Formula & Symmetry & Theory & Bulk modulus under hydrostatic loading [GPa] & observed \\
\hline
InSb(P2O7)2 & Pna21 & r2SCAN meta-GGA & 63.3 & - \\
SrZrSb & P4/nmm, No. 129 & r2SCAN+rVV10 & 54.8 & - \\
(H3O)2ZrF6 & C2/c & r2SCAN+rVV10 & 33.3 & - \\
high cristobalite (SiO$_2$) & - & r2SCAN meta-GGA & 158 & SiO2 (phase not stated): bulk modulus = 38 GPa (silica) \\